Calculated properties

According to PET-MAD-S 1.6 (machine-learned potential), La3Y3Bi3Te2Se (Cm) has a lowest optical phonon at the zone centre (negative if imaginary) of 41.76 cm⁻¹.
According to DFT-PBEsol, tetragonal BaCaSbF (P4/nmm, no. 129) (at the lattice parameters of BaCaAsF) has a lowest optical phonon at the zone centre (negative if imaginary) of 67.51 cm⁻¹.
According to DFT-PBEsol, rhombohedral In₇PAs₆ (R3m, no. 160) (at 2 GPa) has a lowest optical phonon at the zone centre (negative if imaginary) of 24.20 cm⁻¹.
According to hybrid DFT (HSE06), CoIn2SnBi (P3m1) has a lowest optical phonon at the zone centre (negative if imaginary) of 53.68 cm⁻¹.
According to DFT-PBEsol, tetragonal BaMg₄GeSi₂ (P4/mmm, no. 123) has a lowest optical phonon at the zone centre (negative if imaginary) of 91.83 cm⁻¹.
According to DFT (r2SCAN), monoclinic MgCd₂SbClI₂ (Pm, no. 6) has a lowest optical phonon at the zone centre (negative if imaginary) of 24.14 cm⁻¹.
At the DFT-PBEsol level, rhombohedral RbLaSeTe (R3m, no. 160) shows a lowest optical phonon at the zone centre (negative if imaginary) of 64.42 cm⁻¹, a mean lattice thermal conductivity at 300 K of 1.791 W/(m K), a lattice thermal conductivity across the c axis at 300 K of 2.131 W/(m K), a lattice thermal conductivity along the c axis at 300 K of 1.109 W/(m K) and a mean lattice thermal conductivity at 300 K with a single isotope of each element of 1.807 W/(m K).
According to DFT (r2SCAN), rhombohedral Ga₅N₃As₂ (R3m, no. 160) (+2% equibiaxial strain in (101̄0)) has a lowest optical phonon at the zone centre (negative if imaginary) of 51.81 cm⁻¹.
At the PET-MAD-S 1.6 (machine-learned potential) level, rhombohedral Al₅P₃BiSb (R3m, no. 160) ([11̄00]–[0001] shear strain: +5.4%) shows a lowest optical phonon at the zone centre (negative if imaginary) of 34.09 cm⁻¹.
At the DFT-PBEsol level, L12 FePd₃ (+1.5% equibiaxial strain in (110)) shows a lowest optical phonon at the zone centre (negative if imaginary) of 124.3 cm⁻¹.
At the SOGGA level, hexagonal ruthenium monoboride (P6₃/mmc, no. 194) shows a lowest optical phonon at the zone centre (negative if imaginary) of 210.8 cm⁻¹.
According to DFT (r2SCAN), orthorhombic ScHf₄Ti (Amm2, no. 38) (-2.4% equibiaxial strain in (100)) has a lowest optical phonon at the zone centre (negative if imaginary) of 89.21 cm⁻¹.
According to rVV10, trigonal Ga₆Se₅S (P3m1, no. 156) (at 6 GPa) has a lowest optical phonon at the zone centre (negative if imaginary) of 29.15 cm⁻¹.
At the PET-OMat-S (machine-learned potential) level, monoclinic La₆AsP₃Se₂ (C2, no. 5) (+0.8% equibiaxial strain in (100)) shows a lowest optical phonon at the zone centre (negative if imaginary) of 85.19 cm⁻¹.
At the SevenNet-l3i5 (machine-learned potential) level, monoclinic NiAg₃In₂ (P2/m, no. 10) shows a lowest optical phonon at the zone centre (negative if imaginary) of 62.50 cm⁻¹.
At the DFT (r2SCAN) level, tetragonal AuAg₃ (I4/mmm, no. 139) (-1% equibiaxial strain in (001)) shows a lowest optical phonon at the zone centre (negative if imaginary) of 89.84 cm⁻¹.
At the GFN1-xTB (tight binding) level, InGaAlP3 (Imm2) shows a lowest optical phonon at the zone centre (negative if imaginary) of 66.52 cm⁻¹.
According to DFT-PBEsol, cubic LiNbPtZn (F4̄3m, no. 216) has a lowest optical phonon at the zone centre (negative if imaginary) of 178.2 cm⁻¹, a mean lattice thermal conductivity at 300 K of 15.39 W/(m K) and a mean lattice thermal conductivity at 300 K with a single isotope of each element of 16.06 W/(m K).
According to PET-OMat-S (machine-learned potential), cubic TiAgZn₂ (Fm3̄m, no. 225) (at the lattice parameters of ZrAgZn₂) has a lowest optical phonon at the zone centre (negative if imaginary) of 109.3 cm⁻¹.
At the PET-OMAD-S (machine-learned potential) level, tetragonal Ag₅AuIn₂ (I4/mmm, no. 139) shows a lowest optical phonon at the zone centre (negative if imaginary) of 52.92 cm⁻¹.
According to DFT (r2SCAN), trigonal GaAl₂NP₂ (P3m1, no. 156) (-0.5% equibiaxial strain in (0001)) has a lowest optical phonon at the zone centre (negative if imaginary) of 84.63 cm⁻¹.
According to DFT-PBEsol, rhombohedral CsLaS₂ (R3̄m, no. 166) (+1.6% equibiaxial strain in (112̄0), other strain components zero) has a lowest optical phonon at the zone centre (negative if imaginary) of 49.65 cm⁻¹.
According to r2SCAN+D3(BJ), 2Ha-tantalum diselenide has a lowest optical phonon at the zone centre (negative if imaginary) of 17.68 cm⁻¹.
At the DFT-PBEsol level, Ba3V2O8 (R-3m) shows a lowest optical phonon at the zone centre (negative if imaginary) of 29.16 cm⁻¹, a mean electronic relative permittivity of 4.032, a long-wavelength refractive index (mean over directions) of 2.008 and a birefringence (extraordinary less ordinary index) of 0.013.
At the PET-OMat-S (machine-learned potential) level, orthorhombic Sc₂In₃N₅ (Imm2, no. 44) shows a lowest optical phonon at the zone centre (negative if imaginary) of 79.73 cm⁻¹, a mean lattice thermal conductivity at 300 K of 35.08 W/(m K) and a mean lattice thermal conductivity at 300 K with a single isotope of each element of 35.23 W/(m K).
According to DFT-PBEsol, tetragonal Zr₃HfO₈ (I4̄2m, no. 121) has a lowest optical phonon at the zone centre (negative if imaginary) of 83.94 cm⁻¹, a lattice thermal conductivity across the c axis at 300 K of 4.030 W/(m K) and a lattice thermal conductivity along the c axis at 300 K of 3.198 W/(m K).
According to MACE-MPA-0 (machine-learned potential), orthorhombic GaAlNP (Pmn2₁, no. 31) has a lowest optical phonon at the zone centre (negative if imaginary) of 103.8 cm⁻¹.
At the PET-OMat-S (machine-learned potential) level, monoclinic Sc₃Pd₄Zn₂ (C2/m, no. 12) shows a lowest optical phonon at the zone centre (negative if imaginary) of 44.24 cm⁻¹.
According to DFT-PBEsol, tetragonal Lu₈Fe₂InGa₅ (I4/mmm, no. 139) has a lowest optical phonon at the zone centre (negative if imaginary) of 47.93 cm⁻¹.
At the PET-MAD-S 1.6 (machine-learned potential) level, rhombohedral AgI₃ (R3̄m, no. 166) shows a lowest optical phonon at the zone centre (negative if imaginary) of 26.13 cm⁻¹.
According to hybrid DFT (HSE06), cubic NbAgCu₄ (F4̄3m, no. 216) (at the lattice parameters of NbRuCu₄) has a lowest optical phonon at the zone centre (negative if imaginary) of 104.1 cm⁻¹.
At the DFT (r2SCAN) level, cubic Sr₃InO (Pm3̄m, no. 221) (+2% equibiaxial strain in (001), other strain components zero) shows a lowest optical phonon at the zone centre (negative if imaginary) of 79.11 cm⁻¹, a resistivity from phonons at 300 K (in the basal plane) of 71.73 μΩ cm, a resistivity from phonons at 300 K (along c) of 66.65 μΩ cm, an electron-phonon coupling constant λ of 0.466 and an electrons' mean free path at 300 K of 4.101 nm.